When Ca2RuZn3 [R-3m] is calculated with HSE, the unit-cell volume (hexagonal axes) is 343.5 Å³ and the number of formula units Z is 3.
When Sc5In2Al [I4/mmm, tetragonal] is calculated with GGA-PBEsol, the conventional cell volume (Z = 2) is 342.4 Å³ and the volume per atom is 21.40 Å³.
When SiGeO4 [P21212, orthorhombic] is calculated with r²SCAN, the volume of the unit cell is 100.5 Å³ and the number of formula units Z is 2.
When TiTaAl4 [Amm2] is calculated with PET-MAD-S 1.6 (machine-learned potential), the conventional cell volume (12 atoms) is 188.8 Å³ and the volume per atom is 15.73 Å³.